Simulation summary

Ag2LaCu (F-43m) / LAK / unit-cell volume 372.8 Å³ / number of formula units Z 4
NbZrSi2O8 (I-4m2) / DFT-PBE / unit cell volume (Z = 2) 264.6 Å³ / volume per atom 11.03 Å³
In6NP4As (P3m1) / optPBE-vdW / volume of the unit cell (Z = 1) 305.6 Å³
Ag2NaLiZn2Se4 (C222) / vdW-DF2 / volume of the unit cell 650.2 Å³ / number of formula units Z 2
Na2TaNbO6 (Pm) / DFT-PBEsol / cell volume 123.3 Å³ / number of formula units Z 1
Hf24CrGe15 (Imm2) / DFT (r2SCAN) / unit cell volume (Z = 2) 1504 Å³ / volume per atom 18.80 Å³
gold(III) phosphate (C2/c) / r2SCAN+D3(BJ) / unit cell volume 325.2 Å³ / number of formula units Z 4
Mo3N2 (R-3m) / DFT (r2SCAN) / unit cell volume (hexagonal axes) 168.2 Å³ / number of formula units Z 3
calcium chloride (R-3m) / r2SCAN+rVV10 / unit cell volume (hexagonal axes) 245.3 Å³ / number of atoms in the cell 9
Mg4Au2Ga5 (P2/m) / DFT (r2SCAN) / unit cell volume (Z = 1) 201.2 Å³
silicon ditelluride (I4/mcm) / MACE-MPA-0 (machine-learned potential) / unit cell volume 315.8 Å³ / number of formula units Z 4
stishovite (silica) / DFT-PBE / unit cell volume (6 atoms) 48.06 Å³
BaSrFe4O7 (Cc) / r2SCAN+U / unit cell volume (Z = 4) 762.8 Å³
scheelite-type NaO4I / SevenNet-0 (machine-learned potential) / unit cell volume (Z = 4) 362.6 Å³
CrFeSi2 (Fm-3m) / DFT-PBEsol / unit cell volume (Z = 4) 174.4 Å³
RhNiAl2 (Fm-3m) / MACE-MPA-0 (machine-learned potential) / unit cell volume 207.4 Å³ / number of formula units Z 4
Ge2CSi5 (I-4) / DFT (LDA) / unit-cell volume (16 atoms) 276.4 Å³
AcCuGa6 (P4/mmm) / DFT (r2SCAN) / conventional cell volume (8 atoms) 153.7 Å³ / volume per atom 19.21 Å³
HfSnSe4 (Imma) / DFT-PBEsol / unit cell volume 617.0 Å³ / number of atoms in the cell 24
BaGaSi (P-6m2) / DFT (r2SCAN) / unit cell volume 80.19 Å³ / number of formula units Z 1
Ti2VC2N (C2/m) / SOGGA11 / unit cell volume 117.0 Å³ / number of formula units Z 2
CoPt2Ni (P4/mmm) / hybrid DFT (HSE06) (remark: doubtful) / unit cell volume (Z = 1) 54.95 Å³ / volume per atom 13.74 Å³
Ir2Pt5Ge3Si5 (R3m) / DFT (r2SCAN) / cell volume (hexagonal axes) 772.9 Å³ / number of formula units Z 3 / volume per atom 17.18 Å³
MgCdHg2Te4 (Pmm2) / DFT-PBEsol / conventional cell volume 275.7 Å³ / number of formula units Z 1
sulvanite Cu3NbSe4 (P-43m) / DFT (r2SCAN) / volume of the conventional unit cell (Z = 1) 181.6 Å³
MgK2SiSe4 (I-42m) / DFT (LDA) / unit-cell volume 478.0 Å³ / number of formula units Z 2
Ag8Cd4SnSi3Te8Se8 (C2) / r2SCAN+rVV10 / conventional cell volume 1821 Å³ / number of formula units Z 2
Sc3Rh4Cu (R-3m) / DFT (r2SCAN) / conventional cell volume (hexagonal axes) 370.3 Å³ / number of formula units Z 3 / volume per atom 15.43 Å³
Tl3VSe4 (I-43m) / DFT-PBEsol / conventional cell volume 447.4 Å³ / number of formula units Z 2
TaMoS4 (P-6m2) / PBE+D3(BJ) / unit-cell volume 108.3 Å³ / number of atoms in the cell 6 / volume per atom 18.05 Å³
Ca6AgIn2 (P42/mnm) / DFT (r2SCAN) / volume of the unit cell 566.1 Å³ / number of formula units Z 2 / volume per atom 31.45 Å³
enargite Cu3AsS4 / PET-OMat-S (machine-learned potential) / cell volume 297.5 Å³ / number of formula units Z 2 / volume per atom 18.60 Å³